Simulation summary

## Rb2SiF6 (space group Fm-3m)
SevenNet-l3i5 (machine-learned potential) results
unit cell volume (36 atoms): 635.3 Å³
volume per atom: 17.65 Å³

## EuAsO2Br (space group P21/m, No. 11)
r²SCAN results
unit cell volume (Z = 2): 206.5 Å³

## CdHg2ZnTe4 (space group Pmm2, No. 25)
SevenNet-0 (machine-learned potential) results
cell volume (8 atoms): 278.3 Å³
volume per atom: 34.78 Å³

## Hg2AlIn3Se8 (space group C2, No. 5)
PBEsol results
unit cell volume: 767.7 Å³
number of formula units Z: 2

## SrSnSb2O8 (space group C2/m, No. 12)
MACE-MPA-0 (machine-learned potential) results
unit cell volume: 387.0 Å³
number of formula units Z: 2

## Tl4H4Te3Se (space group P1, No. 1)
r²SCAN+D3(BJ) results
unit cell volume (12 atoms): 346.2 Å³
volume per atom: 28.85 Å³

## Pt2Cu (space group C2/c, No. 15)
HSE12 results
cell volume V: 170.3 Å³
number of formula units Z: 4

## RbRuF6 (space group R-3m)
PBEsol results
cell volume V (hexagonal axes): 393.0 Å³
number of formula units Z: 3

## BaAg4As2 (space group R-3m, No. 166)
PET-OMat-S (machine-learned potential) results
unit cell volume (hexagonal axes): 474.0 Å³
number of formula units Z: 3
volume per atom: 22.57 Å³

## titanium dioxide (space group Fd-3m, No. 227)
PET-OMat-S (machine-learned potential) results
cell volume: 595.1 Å³
number of atoms in the cell: 24
volume per atom: 24.79 Å³

## Fe2AlF9 (space group P-3m1, No. 164)
PBE+U results
conventional cell volume: 166.1 Å³
number of atoms in the cell: 12

## RbKO (space group F-43m, No. 216)
SevenNet-0 (machine-learned potential) results
unit cell volume: 293.9 Å³
number of formula units Z: 4

## CuSn2ZnO4 (space group P4mm, No. 99)
optB88-vdW results
unit-cell volume (Z = 1): 138.0 Å³
volume per atom: 17.25 Å³

## Ru9Rh (space group P-6m2, No. 187)
GFN1-xTB (tight binding) results
unit cell volume (Z = 1): 141.0 Å³
volume per atom: 14.10 Å³

## NbNi4 (space group I4/m, No. 87)
r²SCAN results
conventional cell volume (Z = 2): 117.3 Å³
volume per atom: 11.73 Å³

## vanadium(III) chloride (space group Pmmn, No. 59)
r²SCAN+rVV10 results
cell volume: 373.9 Å³
number of atoms in the cell: 16
volume per atom: 23.37 Å³

## Sc2Ag2Ti2Se7S (space group Cm, No. 8)
PBEsol results
conventional cell volume: 630.6 Å³
number of formula units Z: 2

## La4Bi2SeS (space group Imma, No. 74)
r²SCAN+rVV10 results
volume of the conventional unit cell: 1002 Å³
number of formula units Z: 4
volume per atom: 31.30 Å³

## Sc2MgHf (space group Pmm2)
PBEsol results
unit cell volume (4 atoms): 89.60 Å³
volume per atom: 22.40 Å³

## Sr-122 (space group I4/mmm, No. 139)
PBEsol results
cell volume V: 173.9 Å³
number of atoms in the cell: 10

## Au2Sb (space group P63/mmc, No. 194)
r²SCAN results
unit cell volume: 131.2 Å³
number of formula units Z: 2

## SrLa3Sb4 (space group Cmmm, No. 65)
r²SCAN+rVV10 results
cell volume: 566.2 Å³
number of atoms in the cell: 16

## AuSn2 (space group Fm-3m)
r²SCAN results
cell volume V: 303.2 Å³
number of atoms in the cell: 12

## BaRu2O5F2 (space group C2, No. 5)
r²SCAN+rVV10 results
volume of the conventional unit cell (Z = 2): 317.6 Å³